First-principles data

Compound	Symmetry	System	Method	E_vac − E_CBM [eV]
AgInS2	No. 31	(100) slab, 6.2 Å thin film	PBEsol	4.47
SrSiTeO6	No. 149	(11-22) slab, terminated by O over O, from the bulk band edges	r2SCAN	3.32